formula  space group  case  theory  result
NbW  -  (111) slab, ~7 Å thick, outermost Nb replaced by Ta  PBEsol+DMFT  coefficient of the T-linear term in the electronic heat capacity 6.680 mJ/(mol K²)
Ta$_{2}$Co$_{3}$P  P6$_{3}$/mmc  -  DFT-r2SCAN  energy above the convex hull 56 meV per atom; energy of cohesion 5.99 eV per atom; N(E$_{F}$) 0.71 per eV per atom; bare Sommerfeld coefficient 10.02 mJ/(mol K²); density 12.88 g/cm^3; SOC-corrected formation energy -0.415 eV per atom
HfZr$_{2}$TiN$_{4}$  Cmmm  -  PBEsol+DMFT  coefficient of the T-linear term in the electronic heat capacity 7.472 mJ/(mol K²)
Sb$_{3}$Se$_{2}$  R$\bar{3}$m  -  r2SCAN+rVV10  energy above the convex hull 68 meV per atom; energy of cohesion 2.88 eV per atom; N(E$_{F}$) 0.58 per eV per atom; bare Sommerfeld coefficient 6.90 mJ/(mol K²); density 6.27 g/cm^3; SOC-corrected formation energy -0.121 eV per atom
NbV4Ga3  Im-3m  double counting: fixed, bands: r2scan, kelvin: 600  r2SCAN+DMFT at 600 K with a fixed double counting  magnetic-ion contribution to the states at the poorer edge of the DMFT gap (0 if there is no gap or a wide band sets it) 0.00 %; electronic heat capacity coefficient by DMFT 43.2 mJ/(mol K²)
ThSnN  P4/nmm  -  r2SCAN+rVV10, harmonic  ratio of upper to lower edge energy of the lowest-energy phonon gap with the r2SCAN meta-GGA (taken as 1 if gapless) 1.66; DFT-r2SCAN zero point energy 41.3 meV per atom; vibrational entropy S$_{vib}$ at 298 K (r2SCAN) 102.6 J/(mol K)
Sc4AlN2S  P-6m2  -  DFT-r2SCAN  energy above the convex hull 86 meV per atom; energy of cohesion 5.70 eV per atom; N(E$_{F}$) 0.41 per eV per atom; bare Sommerfeld coefficient 7.68 mJ/(mol K²); density 3.62 g/cm^3
Pd2HfAl  P63/mmc  -  DFT-r2SCAN  energy above the convex hull 0.0 meV per atom; energy of cohesion 5.38 eV per atom; N(E$_{F}$) 0.57 per eV per atom; bare Sommerfeld coefficient 5.32 mJ/(mol K²); density 10.32 g/cm^3; SOC-corrected formation energy -0.842 eV per atom
SmYCo  Immm  -1% biaxial strain in the (100) plane  PBEsol+DMFT  coefficient of the T-linear term in the electronic heat capacity 10.311 mJ/(mol K²)
CaSnSe$_{2}$  R$\bar{3}$m  -  DFT-r2SCAN  minimum optical phonon frequency ω$_{min}$ at the Γ point (imaginary modes negative) 50.43 cm-1; mean linear thermal expansivity at 300 K 22.16 ppm/°C; linear thermal expansivity normal to the c-axis at 300 K 24.56 ppm/°C; linear thermal expansion coefficient parallel to the c axis at 300 K 17.36 ppm/°C; mean Gruneisen parameter ⟨γ⟩ (300 K) 2.353; constant-pressure heat capacity (Cp) at 300 K 101.40 J/(mol K)
AuIn$_{2}$  Fm$\bar{3}$m  -  DFT-PBEsol  mean linear thermal expansivity at 300 K 18.34 ppm/°C; mean Gruneisen parameter ⟨γ⟩ (300 K) 2.146; constant-pressure heat capacity (Cp) at 300 K 76.74 J/(mol K); entropy (298.15 K) 140.22 J/(mol K)
Ba$_{2}$TaO$_{4}$  I4/mmm  -  DFT-r2SCAN  Cv (T = 50 K) 37.1 J/(mol K); Cv (T = 100 K) 80.5 J/(mol K); Cv (T = 200 K) 128.1 J/(mol K); Cv (T = 298 K) 149.1 J/(mol K); Cv (T = 600 K) 167.3 J/(mol K); Cv (T = 1000 K) 171.5 J/(mol K)